Simulation summary

- In2Ga2Se3Te in Pm: vdW-DF volume of the conventional unit cell (16 atoms) 528.3 Å³, volume per atom 33.02 Å³
- Pb4Zr3O10 in No. 139: GGA-PBEsol volume of the conventional unit cell 500.0 Å³, number of atoms in the cell 34
- Mg3ZnHf4Co6 in No. 6: vdW-DF2 unit cell volume 236.2 Å³, number of atoms in the cell 14
- HgBe2SeTe2 in No. 21: MACE-MPA-0 (machine-learned potential) unit cell volume 270.3 Å³, number of atoms in the cell 12
- antifluorite Li2S in Fm-3m: r²SCAN unit cell volume 186.7 Å³, number of atoms in the cell 12, volume per atom 15.56 Å³
- CuNi3O5 in No. 8: r²SCAN unit-cell volume 522.7 Å³, number of formula units Z 6, volume per atom 9.680 Å³
- BaCu2Te2 in No. 164: HSE unit cell volume (5 atoms) 138.2 Å³
- Fe2Pd4SeS3 in No. 8: PET-OMat-S (machine-learned potential) volume of the conventional unit cell 299.2 Å³, number of formula units Z 2
- YSe2 in No. 129: GGA-PBEsol unit cell volume 132.5 Å³, number of formula units Z 2, volume per atom 22.09 Å³
- A15 Mo3Ga in No. 223: r²SCAN cell volume V (Z = 2) 120.5 Å³, volume per atom 15.06 Å³
- GeSi2 in No. 156: PET-OMat-S (machine-learned potential) cell volume (12 atoms) 256.7 Å³, volume per atom 21.40 Å³
- Cd4AlPS4 in No. 82: r²SCAN cell volume (Z = 2) 486.0 Å³, volume per atom 24.30 Å³
- Zn5Al2S8 in No. 119: GGA-PBEsol unit cell volume 589.2 Å³, number of formula units Z 2
- KAcTc2O6 in No. 123: r2SCAN+rVV10 volume of the conventional unit cell (10 atoms) 126.0 Å³
- V2Cr4Zn3C3 in No. 15: r²SCAN volume of the conventional unit cell 552.0 Å³, number of atoms in the cell 48, volume per atom 11.50 Å³
- Ba4AgAuO4F2 in No. 12: SevenNet-l3i5 (machine-learned potential) volume of the unit cell (24 atoms) 565.9 Å³
- GdRu2P2 in No. 139: r²SCAN cell volume V 157.7 Å³, number of formula units Z 2
- WMoTeSe3 in No. 6: r2SCAN+rVV10 unit-cell volume (12 atoms) 264.3 Å³
- Lu2Pd6BH in No. 225: r²SCAN unit-cell volume (40 atoms) 582.0 Å³, volume per atom 14.55 Å³
- Si7C in No. 38: GFN1-xTB (tight binding) conventional cell volume 305.3 Å³, number of atoms in the cell 16
- HgZnSe2 in No. 122: OFR2 cell volume V 406.4 Å³, number of atoms in the cell 16, volume per atom 25.40 Å³
- TaVAl6 in No. 65: GGA-PBEsol unit cell volume (48 atoms) 722.3 Å³
- TaO in Fm-3m: r²SCAN unit cell volume (Z = 4) 88.96 Å³
- Cu2P in Fm-3m: r2SCAN-L unit cell volume (12 atoms) 164.8 Å³
- Ga2Al3N5 in No. 160: SG4 volume of the conventional unit cell (hexagonal axes) 323.2 Å³, number of atoms in the cell 30
- GeWS2Se2 in P-3m1: rev-vdW-DF2 cell volume V (Z = 1) 120.0 Å³, volume per atom 20.00 Å³
- L21 PrAu2In: LDA+U cell volume V (Z = 4) 338.0 Å³
- full-Heusler Co2FeGa: r²SCAN volume of the unit cell (Z = 4) 182.4 Å³
- AuGe2 in No. 225: GGA-PBE cell volume V 250.4 Å³, number of atoms in the cell 12, volume per atom 20.86 Å³
- MgCu3O4 in P3m1: LDA cell volume 87.36 Å³, number of atoms in the cell 8
- TaNb2Os4Ir in No. 6: r²SCAN unit-cell volume (8 atoms) 124.7 Å³
- C3BrN in No. 11: r2SCAN+D3(BJ) (remark: doubtful: it relaxed to a cell whose proportions differ from the given one's by over 8%) unit cell volume 186.2 Å³, number of atoms in the cell 10, volume per atom 18.62 Å³